Computed values

Al7 As3 P3 Sb1 (Imm2) by PBEsol => volume of the unit cell 633.9 Å³, number of atoms in the cell 28
Nb4 O13 Tl4 (Pmma) by r2SCAN+rVV10 => volume of the unit cell 593.0 Å³, number of formula units Z 2
K2Ga2As3 (P21/c) by r2SCAN => volume of the unit cell 1466 Å³, number of atoms in the cell 56
Hf1 N4 Ti3 (Pm-3m) by PET-OMat-S (machine-learned potential) => volume of the unit cell 81.79 Å³, number of atoms in the cell 8, volume per atom 10.22 Å³
NbMo2Si3C6 (P3m1) by PET-OMat-S (machine-learned potential) => volume of the unit cell 142.9 Å³, number of formula units Z 1
CaCoCu2O4 (P4/mmm) by HSE06 (remark: doubtful) => volume of the unit cell (8 atoms) 99.63 Å³, volume per atom 12.45 Å³
Ga2SSe2 (Cm) by PBEsol => volume of the unit cell (10 atoms) 232.4 Å³
LiZnGaGeP2S2 (P-421m) by HSE06 => volume of the unit cell 322.2 Å³, number of atoms in the cell 16
Nb4 O16 Sn3 (Immm) by HSE06 => volume of the unit cell (46 atoms) 564.0 Å³, volume per atom 12.26 Å³
Ag5 Au3 (P4/mmm) by SOGGA11 => volume of the unit cell (8 atoms) 144.1 Å³
ScFeTe3 (Pm-3m) by PBE => volume of the unit cell (5 atoms) 134.0 Å³
Bi1 Na2 O6 Sb1 (R3) by PBE => volume of the unit cell (hexagonal axes, 30 atoms) 430.8 Å³
Co2 Ge1 Ni1 Si2 Ti3 (Pm) by PBE => volume of the unit cell 119.9 Å³, number of atoms in the cell 9, volume per atom 13.32 Å³
In1 Li1 Si1 Te4 (I-4) by r2SCAN+rVV10 => volume of the unit cell (14 atoms) 445.8 Å³
Li2 S6 U2 Zr1 (C2/m) by r2SCAN => volume of the unit cell (22 atoms) 495.4 Å³
fcc krypton (Fm-3m) by rVV10 => volume of the unit cell 169.0 Å³, number of atoms in the cell 4
Mn (manganese) (Fm-3m) by PET-OMAD-S (machine-learned potential) => volume of the unit cell (4 atoms) 41.47 Å³
K2 S2 Zn1 (Ibam) by PBEsol => volume of the unit cell 509.9 Å³, number of atoms in the cell 20, volume per atom 25.50 Å³
C2 Hf1 W1 (P-6m2) by r2SCAN => volume of the unit cell (4 atoms) 46.18 Å³
Hf1 N4 Nb1 V1 Zr1 (P1) by PBEsol => volume of the unit cell (Z = 2) 171.6 Å³, volume per atom 10.72 Å³
ScInN2 (C2/c) by WC => volume of the unit cell 386.6 Å³, number of formula units Z 8
rock-salt potassium chloride (Fm-3m) by r2SCAN+rVV10 => volume of the unit cell (8 atoms) 242.4 Å³, volume per atom 30.30 Å³
Au1 Ir2 Y5 (I4/mcm) by r2SCAN => volume of the unit cell 782.7 Å³, number of atoms in the cell 32
C4 Mo1 W3 (Imm2) by r2SCAN => volume of the unit cell (16 atoms) 166.4 Å³
Cu2 Se1 Si1 Te2 (Cmc21) by r2SCAN => volume of the unit cell 579.6 Å³, number of formula units Z 4
Ra2SrCaBr8 (C2/m) by r2SCAN => volume of the unit cell 877.0 Å³, number of formula units Z 2, volume per atom 36.54 Å³
Co5 Cu1 Ni1 (R3m) by PBEsol => volume of the unit cell (hexagonal axes) 221.4 Å³, number of formula units Z 3
As2 Cr1 Zr1 (P-3m1) by SevenNet-0 (machine-learned potential) => volume of the unit cell 75.42 Å³, number of formula units Z 1
Bi24 Nb2 O41 (P222) by PBEsol => volume of the unit cell 1081 Å³, number of formula units Z 1
Ag4 Al3 Ga1 Sc4 (Imm2) by r2SCAN => volume of the unit cell 448.5 Å³, number of atoms in the cell 24
Al2 O5 Sr2 (P-1) by r2SCAN => volume of the unit cell (Z = 4) 527.8 Å³, volume per atom 14.66 Å³
Ag2 Ba2 Ga1 Pb1 Zn4 (C2) by PET-OMAD-S (machine-learned potential) => volume of the unit cell (Z = 2) 463.6 Å³, volume per atom 23.18 Å³